{"compound": "VCrNaF₆", "space_group": "P312, no. 149", "method": "r2SCAN+U", "volume of the unit cell (9 atoms) [Å³]": 106.9}
{"compound": "CuCoGe₂", "space_group": "Pmn2₁, no. 31", "method": "PET-OMat-S (machine-learned potential)", "volume of the unit cell (Z = 2) [Å³]": 113.0}
{"compound": "Pd₃BaO₄", "space_group": "Cmmm, no. 65", "method": "r2SCAN", "volume of the unit cell (Z = 2) [Å³]": 258.5}
{"compound": "CuNa₂P", "space_group": "Cmcm, no. 63", "method": "r2SCAN", "volume of the unit cell [Å³]": 310.2, "number of atoms in the cell": 16}
{"compound": "Ga₂Au₃Y", "space_group": "C2/m, no. 12", "method": "r2SCAN", "volume of the unit cell (Z = 4) [Å³]": 454.1}
{"compound": "ScPS4", "space_group": "I-4", "method": "PBEsol", "volume of the unit cell [Å³]": 253.2, "number of formula units Z": 2}
{"compound": "CaLaLiIn", "space_group": "F-43m", "method": "PBEsol", "volume of the unit cell (16 atoms) [Å³]": 454.4}
{"compound": "MoSi₃N₄F₄", "space_group": "P3̄, no. 147", "method": "r2SCAN+rVV10", "volume of the unit cell (Z = 6) [Å³]": 877.7}
{"compound": "Zn₄NbTa₃", "space_group": "I4mm, no. 107", "method": "HSE06", "volume of the unit cell [Å³]": 271.5, "number of formula units Z": 2, "volume per atom [Å³]": 16.97}
{"compound": "simple cubic arsenic", "method": "PBE", "volume of the unit cell [Å³]": 20.37, "number of atoms in the cell": 1}
{"compound": "AlGaN2", "space_group": "P3m1", "method": "revPBE", "volume of the unit cell [Å³]": 45.61, "number of atoms in the cell": 4, "volume per atom [Å³]": 11.40}
{"compound": "Zr₃HfO", "space_group": "Pm3̄m, no. 221", "method": "PBEsol", "volume of the unit cell [Å³]": 90.19, "number of formula units Z": 1, "volume per atom [Å³]": 18.04}
{"compound": "Cs2AuGaCl6", "space_group": "Fm-3m", "method": "r2SCAN", "volume of the unit cell (40 atoms) [Å³]": 1086}
{"compound": "Ta₃Se₂", "space_group": "I4/mmm, no. 139", "method": "vdW-DF-cx", "volume of the unit cell (10 atoms) [Å³]": 190.1}
{"compound": "Al₃PtFe₂", "space_group": "P4/mmm, no. 123", "method": "PET-OMat-S (machine-learned potential)", "volume of the unit cell [Å³]": 75.93, "number of atoms in the cell": 6, "volume per atom [Å³]": 12.66}
{"compound": "Co2Ag", "space_group": "P-3m1", "method": "PET-OMat-S (machine-learned potential)", "volume of the unit cell [Å³]": 39.85, "number of atoms in the cell": 3, "volume per atom [Å³]": 13.28}
{"compound": "LaCu", "space_group": "Cmcm", "method": "HSE06", "volume of the unit cell (Z = 4) [Å³]": 204.7, "volume per atom [Å³]": 25.59}
{"compound": "TaLa₂O₄Cl₃", "space_group": "Pmmn, no. 59", "method": "r2SCAN", "volume of the unit cell (Z = 6) [Å³]": 1121, "volume per atom [Å³]": 18.68}
{"compound": "Fe₂CoF₆", "space_group": "P4₂/mnm, no. 136", "method": "r2SCAN+U", "volume of the unit cell (Z = 2) [Å³]": 217.1}
{"compound": "Sn₂Pd₄ScMg", "space_group": "R3̄m, no. 166", "method": "PBEsol", "volume of the unit cell (hexagonal axes) [Å³]": 403.6, "number of atoms in the cell": 24, "volume per atom [Å³]": 16.81}
{"compound": "TiZrPbCaO₆", "space_group": "P2₁, no. 4", "method": "r2SCANh", "volume of the unit cell [Å³]": 256.6, "number of formula units Z": 2}
{"compound": "Mo₃Ti", "space_group": "Cmmm, no. 65", "method": "r2SCAN", "volume of the unit cell (8 atoms) [Å³]": 126.2, "volume per atom [Å³]": 15.78}
{"compound": "UI3Br", "space_group": "Cmcm", "method": "r2SCAN+rVV10", "volume of the unit cell (20 atoms) [Å³]": 867.8}
{"compound": "ZrHfSe₄", "space_group": "Cmmm, no. 65", "method": "PBEsol", "volume of the unit cell [Å³]": 307.0, "number of formula units Z": 2}